Simulation summary

[PBE+D3(BJ)] ZrTaSe₂Te₂ (space group Cm, monoclinic): volume of the unit cell = 589.8 Å³, number of formula units Z = 4, volume per atom = 24.58 Å³
[DFT-PBE] MnFePtGa (space group F4̄3m, cubic): volume of the unit cell = 214.8 Å³, number of formula units Z = 4
[MACE-MPA-0 (machine-learned potential)] Fe6IrSn (space group C2/m): volume of the unit cell (16 atoms) = 213.3 Å³
[PET-MAD-S 1.6+D3(BJ) (machine-learned potential)] Al₄Ga₂AsP₅ (space group P1, triclinic): volume of the unit cell (12 atoms) = 246.7 Å³
[r2SCAN+rVV10] ThBrF₃ (space group Pnma, orthorhombic): volume of the unit cell (20 atoms) = 341.4 Å³, volume per atom = 17.07 Å³
[DFT-PBEsol] ThCr2Si2-type BaPd₂As₂: volume of the unit cell = 207.4 Å³, number of atoms in the cell = 10
[DFT (r2SCAN)] Mg₃LiCu₂ (space group P4/mmm, tetragonal): volume of the unit cell (6 atoms) = 99.94 Å³
[DFT (r2SCAN)] SnS (space group P213): volume of the unit cell (8 atoms) = 220.9 Å³